Calculated properties

HSE06 with spin–orbit coupling predicts that holes in Bi2GeO5 in C2/c (remark: The holes are so heavy that they may hop rather than move in bands, which the calculation assumes) has a 600 K Seebeck coefficient when doped to 1e+18 carriers per cubic centimeter of 793 μV K⁻¹, a 600 K Seebeck coefficient when doped to 1e+19 carriers per cubic centimeter of 594 μV K⁻¹, a 600 K Seebeck coefficient when doped to 1e+20 carriers per cubic centimeter of 396 μV K⁻¹ and a 600 K Seebeck coefficient when doped to 1e+21 carriers per cubic centimeter of 195 μV K⁻¹. HSE06 with spin–orbit coupling predicts that electrons in NaYTiO4 in Pbcm has a 600 K Seebeck coefficient when doped to 1e+18 carriers per cubic centimeter of -627 μV K⁻¹, a 600 K Seebeck coefficient when doped to 1e+19 carriers per cubic centimeter of -428 μV K⁻¹, a 600 K Seebeck coefficient when doped to 1e+20 carriers per cubic centimeter of -231 μV K⁻¹ and a 600 K Seebeck coefficient when doped to 1e+21 carriers per cubic centimeter of -56 μV K⁻¹. r2SCAN with spin–orbit coupling gives holes in BaGaGeH in P3m1 (remark: The undoped crystal's own electrons and holes change the coefficient by 10 μV/K or more up to 10¹⁸ per cm³ at 600 K and up to 10¹⁹ at 900 K, and the second set's often at heavier doping and lower temperature too. Those values, of which some even have their sign reversed, hang on the gap, and on giving electrons and holes the same relaxation time. r2SCAN usually makes a gap too narrow. HSE06 gives these bands a gap of 0.81 eV) a 600 K Seebeck coefficient when doped to 1e+18 carriers per cubic centimeter of 512 μV K⁻¹, a 600 K Seebeck coefficient when doped to 1e+19 carriers per cubic centimeter of 352 μV K⁻¹, a 600 K Seebeck coefficient when doped to 1e+20 carriers per cubic centimeter of 188 μV K⁻¹ and a 600 K Seebeck coefficient when doped to 1e+21 carriers per cubic centimeter of 93 μV K⁻¹. r2SCAN with spin–orbit coupling predicts that holes in MgCd2ZnSe4 in I-4 has a 600 K Seebeck coefficient when doped to 1e+18 carriers per cubic centimeter of 635 μV K⁻¹, a 600 K Seebeck coefficient when doped to 1e+19 carriers per cubic centimeter of 437 μV K⁻¹, a 600 K Seebeck coefficient when doped to 1e+20 carriers per cubic centimeter of 247 μV K⁻¹ and a 600 K Seebeck coefficient when doped to 1e+21 carriers per cubic centimeter of 104 μV K⁻¹. HSE06 with spin–orbit coupling predicts that holes in elpasolite Rb2NaAlF6 in Fm-3m (remark: The holes are so heavy that they may hop rather than move in bands, which the calculation assumes) has a 600 K Seebeck coefficient when doped to 1e+18 carriers per cubic centimeter of 886 μV K⁻¹, a 600 K Seebeck coefficient when doped to 1e+19 carriers per cubic centimeter of 688 μV K⁻¹, a 600 K Seebeck coefficient when doped to 1e+20 carriers per cubic centimeter of 490 μV K⁻¹ and a 600 K Seebeck coefficient when doped to 1e+21 carriers per cubic centimeter of 291 μV K⁻¹. r2SCAN with spin–orbit coupling gives holes in In4S3 in Pnnm (remark: The undoped crystal's own electrons and holes change the coefficient by 10 μV/K or more up to 10¹⁸ per cm³ at 900 K, and the second set's often at heavier doping and lower temperature too. Those values hang on the gap, and on giving electrons and holes the same relaxation time. r2SCAN usually makes a gap too narrow. HSE06 gives these bands a gap of 1.03 eV) a 600 K Seebeck coefficient when doped to 1e+18 carriers per cubic centimeter of 512 μV K⁻¹, a 600 K Seebeck coefficient when doped to 1e+19 carriers per cubic centimeter of 318 μV K⁻¹, a 600 K Seebeck coefficient when doped to 1e+20 carriers per cubic centimeter of 154 μV K⁻¹ and a 600 K Seebeck coefficient when doped to 1e+21 carriers per cubic centimeter of 48 μV K⁻¹. HSE06 with spin–orbit coupling gives holes in SrCa5Se6 in C2/m a 600 K Seebeck coefficient when doped to 1e+18 carriers per cubic centimeter of 575 μV K⁻¹, a 600 K Seebeck coefficient when doped to 1e+19 carriers per cubic centimeter of 378 μV K⁻¹, a 600 K Seebeck coefficient when doped to 1e+20 carriers per cubic centimeter of 191 μV K⁻¹ and a 600 K Seebeck coefficient when doped to 1e+21 carriers per cubic centimeter of 66 μV K⁻¹. r2SCAN with spin–orbit coupling gives free carriers (electrons) in Sr5(PO4)3F in P6_3/m a 600 K Seebeck coefficient when doped to 1e+18 carriers per cubic centimeter of -490 μV K⁻¹, a 600 K Seebeck coefficient when doped to 1e+19 carriers per cubic centimeter of -295 μV K⁻¹ and a 600 K Seebeck coefficient when doped to 1e+20 carriers per cubic centimeter of -122 μV K⁻¹.